Formula, Space group, Method, Result
SnIrO4, Pmma, r²SCAN+rVV10, unit cell volume (Z = 12) 810.0 Å³
CdSn2O2I2, C2/m, r²SCAN+rVV10, unit-cell volume 349.8 Å³; number of atoms in the cell 14
Ga3As2Sb, P3m1, DFT (PBEsol), conventional cell volume (6 atoms) 147.8 Å³
ScVO3, "R3c, rhombohedral", DFT (PBEsol), "volume of the conventional unit cell (hexagonal axes, 30 atoms) 317.0 Å³; volume per atom 10.57 Å³"
NaLi2NpBr8, "P-1, triclinic", r²SCAN+rVV10, volume of the unit cell 358.2 Å³; number of atoms in the cell 12
Ti4AsInN2, "P-6m2, hexagonal", optB88-vdW, unit cell volume (Z = 1) 110.3 Å³
AgZrZnSn, "Pmmm, orthorhombic", DFT (PBEsol), cell volume V 74.20 Å³; number of formula units Z 1; volume per atom 18.55 Å³
KAg3Li4S4, "P-43m, cubic", DFT (PBE), cell volume V 237.3 Å³; number of formula units Z 1
FrRb4Br5, Immm, r²SCAN+rVV10, unit cell volume (Z = 2) 843.8 Å³
Li2Mn2OTe2, "Cmcm, orthorhombic", r2SCAN meta-GGA, volume of the conventional unit cell 610.4 Å³; number of atoms in the cell 28
LiCa2PSe, "P4/mmm, tetragonal", r2SCAN meta-GGA, volume of the unit cell 131.0 Å³; number of atoms in the cell 5
SnPN3, "Amm2, orthorhombic", DFT-LDA, volume of the conventional unit cell 137.2 Å³; number of atoms in the cell 10; volume per atom 13.72 Å³